Computed values

| Formula | Symmetry | Case | Theory | Static k value | experiment |
|---|---|---|---|---|---|
| monoclinic LuNbO4 (lutetium niobate) | P2/c, No. 13 | - | r²SCAN | 17.7 | LuNbO4 (C2/c): static permittivity 17.4 (ceramic, microwave frequency (GHz)) |
| Li2ZnSiSe4 | I-4 | - | r²SCANh | 7.5 | - |
| monoclinic hafnium dioxide | - | +3.38% shear strain between [001] and [010] | GGA-PBEsol | 18.2 | unstrained HfO2 (monoclinic, P21/c): static permittivity 18 (298 K, approximate) |
| orthorhombic Sr3CaGe2 | Ibam, No. 72 | - | r²SCAN | 36.0 | - |
| Rb4I3BrF4 | Amm2 | +1% uniaxial strain along [001] | r²SCAN | 8.8 | - |
| Cu2S | P43212 | - | r²SCAN | 14.3 | Cu2S (chalcocite, P21/c): static permittivity 16.72 (298 K, real part at 2.45 GHz, lossy mineral sample, open-ended coaxial line) |
| monoclinic PbSe3 | P21/m, No. 11 | - | r²SCAN and r²SCAN+rVV10 | 31.1 | - |
| cubic Mg6SiO8 | Fm-3m, No. 225 | - | r²SCAN | 8.3 | - |